First-principles data

## KBeScTe3 (space group Cmcm)
r2SCAN+rVV10 shifted to the HSE06 gap results
calculated energy difference ΔE (absorption onset minus band gap): 0.15 eV
absorption threshold for vertical transitions at α = 10 μm⁻¹: 2.31 eV
α_direct at λ = 589 nm: 4.5 per μm
ideal PCE at 0.5 μm absorber thickness (direct transitions only): 25.3 %

## AlFeU (space group Amm2, orthorhombic)
DFT-r2SCAN results
net magnetization: 0.3 μ_B/atom